DFT results

Calculations on titanium lead oxide (Ti₆Pb₂O) (P-3m1) with DFT-r2SCAN yield a unit cell volume of 149.5 Å³ and a number of atoms in the cell of 9.
Calculations on B₁₃C₃N₁₂ (P-3m1) with DFT-r2SCAN yield a unit cell volume of 528.6 Å³ and a number of atoms in the cell of 56.
With DFT-r2SCAN, we obtain for intermetallic Ho₆IrAu₂ (P-62m) a unit cell volume (9 atoms) of 224.9 Å³.
Calculations on intermetallic TiW₃ (Fm-3m) with DFT-r2SCAN yield a unit cell volume of 252.3 Å³ and a number of formula units Z of 4.
Calculations on Fe3Si (Fm-3m) with DFT-r2SCAN yield a unit cell volume (Z = 4) of 177.6 Å³.
With DFT-PBEsol, we obtain for MgCdZn₂Se₂S₂ (Cm) a unit cell volume of 736.6 Å³ and a number of formula units Z of 4.
With DFT-HSE06, we obtain for magnesium manganese silicide (MgMnSi) (P4/nmm) (remark: doubtful) a unit cell volume of 107.6 Å³ and a number of formula units Z of 2.
Calculations on Ca2NiAg (C2/m) with DFT-r2SCAN yield a unit cell volume (16 atoms) of 408.8 Å³.